Q: What does r²SCAN+rVV10 give for I4/mmm Rb2HgO2(001) on Fm-3m SnTe(100)?
A: The work of separation is 0.230 J/m², the shortest distance across is 3.67 Å and the interface dipole is -1.03 eV.

Q: What does HSE03+SOC give for tetragonal AgIn (P4/nmm, no. 129)?
A: The calculated band gap is 0.00 eV.

Task: estimate the DFT-PBEsol result for monoclinic CsRbLi₂TiSe₄ (P2, no. 3).
Answer: lowest optical phonon at the zone centre (negative if imaginary) 22.41 cm⁻¹, mean electronic relative permittivity 4.408 and long-wavelength refractive index (mean over directions) 2.100

Q: What does DFT (r2SCAN) give for glassy Co-Y-B (18 at.% Y and 9 at.% B, balance Co) (remark: a learned potential made the glass)?
A: The density is 7.274 g/cm³ and the formation energy is 0.005 eV/atom.

Q: What does DFT (r2SCAN) give for rhombohedral PdPt₂Sn₄ (R3̄m, no. 166)?
A: The elastic constant (C11) is 163 GPa, the elastic constant (C12) is 107 GPa, the elastic constant (C13) is 78.8 GPa, the elastic constant (C33) is 208 GPa, the elastic constant (C44) is 42.7 GPa and the elastic constant (C14) is -1.4 GPa.

Task: estimate the HSE06+SOC result for the InAs/Ga₀.₉₃₇₅Al₀.₀₆₂₅Sb heterojunction grown on InAs(001).
Answer: electron barrier from the first layer into the second 0.928 eV, hole barrier from the first layer into the second -0.576 eV, calculated first layer's gap 0.300 eV and calculated second layer's gap 0.652 eV

Q: What does DFT (r2SCAN) give for a (001)-oriented surface of monoclinic WSiO₅ (C2/c, no. 15) (outermost layer a half layer of SiO, subsurface O)?
A: The filled surface states above valence top is 0.55 eV and the tensile surface stress averaged over directions is -1.6 N/m.

Task: estimate the DFT (r2SCAN) result for La5In4Sn (P4/mmm) (remark: elastically unstable).
Answer: elastic constant (C11) 42.9 GPa, elastic constant (C12) 68.1 GPa, elastic constant (C13) 45.6 GPa, elastic constant (C33) 57.7 GPa, elastic constant (C44) 31.4 GPa and elastic constant (C66) 27.7 GPa

Task: estimate the r²SCAN+rVV10 result for tetragonal KLiTe (P4/nmm, no. 129) (calculated at 300 K).
Answer: lattice thermal conductivity (a) 3.4 W/(m K), lattice thermal conductivity (b) 3.4 W/(m K) and lattice thermal conductivity (c) 1.7 W/(m K)

Task: estimate the r²SCAN+rVV10 result for monoclinic Ti₃Te₄ (C2/m, no. 12).
Answer: net spin moment (with spin-orbit coupling) 0.67 μB per formula unit

Q: What does r²SCAN+rVV10 give for monoclinic Sr₂SnS₃ (C2/c, no. 15)?
A: The volume is 26.6 Å³/atom.

Task: estimate the r²SCAN+U result for UAm3O7 (Cmcm).
Answer: electron mass (along c) 6.4 m_e, electron mass (along a) 18 m_e and electron mass (along b) 22 m_e